{"formula": "SiGe5N8", "sg": "R-3m", "xc": "DFT (r2SCAN)", "cell volume (hexagonal axes) [Å³]": 408.7, "number of formula units Z": 3}
{"formula": "Cd2ZnS3", "sg": "P63mc", "xc": "PET-MAD-S 1.6 (machine-learned potential)", "cell volume (12 atoms) [Å³]": 280.5, "volume per atom [Å³]": 23.37}
{"formula": "LiSrAs", "sg": "P-6m2", "xc": "DFT (r2SCAN)", "cell volume (Z = 1) [Å³]": 72.42}
{"formula": "BeP2", "sg": "P21/c", "xc": "DFT (r2SCAN)", "cell volume [Å³]": 389.8, "number of atoms in the cell": 24}
{"formula": "SrTiO3", "sg": "R3m", "xc": "hybrid DFT (HSE06)", "cell volume (hexagonal axes, 15 atoms) [Å³]": 178.0}
{"formula": "GaO", "sg": "I4/mmm", "xc": "DFT (LDA)", "cell volume (8 atoms) [Å³]": 106.3}
{"formula": "NaSb", "sg": "P21/c", "xc": "PET-OMat-S (machine-learned potential)", "cell volume (16 atoms) [Å³]": 489.9}
{"formula": "Mg3ZnSe4", "sg": "Cm", "xc": "DFT-PBEsol", "cell volume [Å³]": 403.0, "number of formula units Z": 2, "volume per atom [Å³]": 25.19}
{"formula": "YPd2Sn", "sg": "Fm-3m", "xc": "DFT (r2SCAN)", "cell volume (16 atoms) [Å³]": 307.8, "volume per atom [Å³]": 19.24}
{"formula": "ordered Cd0.5Zn0.5Te", "sg": "I-42d", "xc": "DFT (r2SCAN)", "cell volume (16 atoms) [Å³]": 507.4}
{"formula": "HfTiS4", "sg": "P-4m2", "xc": "vdW-DF", "cell volume (6 atoms) [Å³]": 122.5}
{"formula": "KBaPo3", "sg": "Cmcm", "xc": "r²SCAN+rVV10", "cell volume [Å³]": 882.0, "number of formula units Z": 4, "volume per atom [Å³]": 44.10}
{"formula": "ordered Hf0.25Ti0.75C", "sg": "P-43m", "xc": "DFT-PBE", "cell volume (8 atoms) [Å³]": 111.3}
{"formula": "Au5Zn3", "sg": "P4/mmm", "xc": "DFT (r2SCAN)", "cell volume (Z = 1) [Å³]": 128.9}
{"formula": "4H hexagonal Ag", "xc": "DFT-PBEsol", "cell volume [Å³]": 66.63, "number of atoms in the cell": 4}
{"formula": "tetragonal WSi2", "sg": "I4/mmm", "xc": "DFT-PBE", "cell volume [Å³]": 82.06, "number of formula units Z": 2, "volume per atom [Å³]": 13.68}
{"formula": "ZnBeSiO4", "sg": "R-3", "xc": "DFT (r2SCAN)", "cell volume (hexagonal axes, 126 atoms) [Å³]": 1319, "volume per atom [Å³]": 10.47}
{"formula": "CrGaSe3", "sg": "P21/m", "xc": "rVV10", "cell volume [Å³]": 242.3, "number of formula units Z": 2}
{"formula": "Sc4AsS3", "sg": "I4/mmm", "xc": "DFT (r2SCAN)", "cell volume (16 atoms) [Å³]": 294.7}
{"formula": "Mg7Si4O14(OH)2", "sg": "C2", "xc": "r²SCAN+rVV10", "cell volume (Z = 2) [Å³]": 535.3, "volume per atom [Å³]": 9.230}
{"formula": "mixed-valence perovskite CsAuCl3", "xc": "revPBE+D3(BJ)", "cell volume (20 atoms) [Å³]": 621.4}
{"formula": "MnVO3", "sg": "R-3", "xc": "DFT (r2SCAN)", "cell volume (hexagonal axes, Z = 6) [Å³]": 311.7}
{"formula": "TlRbSe", "sg": "F-43m", "xc": "DFT-PBEsol", "cell volume (12 atoms) [Å³]": 452.3}
{"formula": "NaV2O5", "sg": "Pmmn", "xc": "PBE+D3", "cell volume [Å³]": 194.2, "number of formula units Z": 2}
{"formula": "HfPtSi", "sg": "F-43m", "xc": "SCAN+rVV10", "cell volume (Z = 4) [Å³]": 216.8}
{"formula": "GaB3N2P2", "sg": "Pmm2", "xc": "rVV10", "cell volume (Z = 1) [Å³]": 111.8}
{"formula": "Cs2Li2BeAl2As4", "sg": "Ibam", "xc": "r²SCAN+rVV10", "cell volume (Z = 4) [Å³]": 1062, "volume per atom [Å³]": 24.14}
{"formula": "LaLuZr2O7", "sg": "Imma", "xc": "DFT-PBEsol", "cell volume [Å³]": 587.0, "number of formula units Z": 4}
{"formula": "Cu7Be6", "sg": "R-3m", "xc": "DFT (r2SCAN)", "cell volume (hexagonal axes) [Å³]": 378.7, "number of atoms in the cell": 39, "volume per atom [Å³]": 9.710}
{"formula": "CoHf2", "sg": "Fm-3m", "xc": "SCAN", "cell volume (Z = 4) [Å³]": 224.4}
{"formula": "Cd2Hg2STe3", "sg": "P3m1", "xc": "DFT (LDA)", "cell volume [Å³]": 250.8, "number of formula units Z": 1}
{"formula": "Pr4Ga2O9", "sg": "P21/c", "xc": "DFT (r2SCAN)", "cell volume (Z = 4) [Å³]": 959.4, "volume per atom [Å³]": 15.99}